Calculated properties

With r2SCANh, we obtain for orthorhombic FrTaTeO6 [Imma] a unit cell volume of 549.0 Å³ and a number of formula units Z of 4.

With DFT (r2SCAN), we obtain for hexagonal Ba6ScTaTc4O18 [P63mc] a unit cell volume (Z = 2) of 818.4 Å³.

Calculations on trigonal Pd2ZnAl2 [P-3m1] with DFT (r2SCAN) yield a unit cell volume (Z = 1) of 79.30 Å³.

With DFT (PBEsol), we obtain for Li7Ga [P-1] a unit cell volume (8 atoms) of 139.1 Å³.

Calculations on orthorhombic HfWSi [Pnma] with DFT (PBEsol) yield a cell volume of 195.2 Å³ and a number of formula units Z of 4.

Calculations on orthorhombic CrSeBr [Pmmn] with r2SCAN+rVV10 yield a cell volume (6 atoms) of 141.7 Å³ and a volume per atom of 23.61 Å³.

With SevenNet-l3i5+D3(BJ) (machine-learned potential), we obtain for rhombohedral RbScO2 [R-3m] a unit cell volume (hexagonal axes) of 176.1 Å³, a number of atoms in the cell of 12 and a volume per atom of 14.67 Å³.

With DFT (PBEsol), we obtain for cubic LiPd2Sn [Fm-3m] a volume of the conventional unit cell (16 atoms) of 244.4 Å³ and a volume per atom of 15.27 Å³.